Computed values

- intermetallic SrPtAl (space group P4/nmm): r²SCAN C_abs/V of a small sphere in water (400–700 nm) 33 μm²/μm³, C_abs/V of a small sphere in water (700–1350 nm) 4.4 μm²/μm³
- intermetallic Mg₃Ag₂Sn (space group P4/mmm): r²SCAN C_abs/V of a small sphere in water (400–700 nm) 11 μm²/μm³, C_abs/V of a small sphere in water (700–1350 nm) 1.7 μm²/μm³
- intermetallic MgTiPd (space group P4/nmm): r²SCAN C_abs/V of a small sphere in water (400–700 nm) 15 μm²/μm³, C_abs/V of a small sphere in water (700–1350 nm) 4.5 μm²/μm³
- intermetallic Mg₂Ni₂Cu (space group P4/mbm): r²SCAN C_abs/V of a small sphere in water (400–700 nm) 15 μm²/μm³, C_abs/V of a small sphere in water (700–1350 nm) 5.8 μm²/μm³